Computed values

compound; space group; system; theory; resistivity at 300 K [μΩ cm]
NiSbSe; Pmn21, No. 31; at the lattice parameters of CuSbSe; r2SCAN; 29